PBEsol+DMFT gives VAgGa [P4/nmm, #129] a Sommerfeld coefficient γ of 4.368 mJ/(mol K²). PBEsol+DMFT predicts that Ti2Rh2CoCuAl2 [P-4m2, #115] has a Sommerfeld coefficient γ of 28.912 mJ/(mol K²). PBEsol+DMFT gives Ti2Ir2Zn [P4/mbm] a Sommerfeld coefficient γ of 9.495 mJ/(mol K²). PBEsol+DMFT predicts that CMo2 [P-3m1, #164] has a Sommerfeld coefficient γ of 3.693 mJ/(mol K²). Experimentally, CMo2 (α-CMo2, orthorhombic, carbon ordered, Pbcn) has a Sommerfeld coefficient of 6.81 mJ/(mol K²). PBEsol+DMFT gives the CoCu2Al(010) surface [C2/m, #12] (5.4 Å film) a Sommerfeld coefficient γ of 51.00 mJ/(mol K²). PBEsol+DMFT gives ZrNbSb [I4/mmm] a Sommerfeld coefficient γ of 4.098 mJ/(mol K²). PBEsol+DMFT predicts that CuAl2-type FeSn2 (+3% shear strain between [100] and [001]) has a Sommerfeld coefficient γ of 43.29 mJ/(mol K²). PBEsol+DMFT predicts that PdSe2 [Pa-3, #205] (at 8 GPa) has a Sommerfeld coefficient γ of 4.659 mJ/(mol K²).